Simulation summary

According to PET-OMAD-S+D3(BJ) (machine-learned potential), monoclinic W4SSe7 (Pm, no. 6) has a cell volume of 222.7 Å³ and a number of formula units Z of 1. According to DFT-r2SCAN, rhombohedral AlGaSe3 (R3c, no. 161) has a unit-cell volume (hexagonal axes) of 629.5 Å³ and a number of atoms in the cell of 30. According to PET-OMat-S (machine-learned potential), tetragonal TaK2Cl6 (I4/mmm, no. 139) has a unit cell volume of 517.7 Å³, a number of atoms in the cell of 18 and a volume per atom of 28.76 Å³. According to DFT-r2SCAN, monoclinic BiSc3S6 (P2_1/m, no. 11) has a volume of the unit cell of 421.0 Å³, a number of formula units Z of 2 and a volume per atom of 21.05 Å³.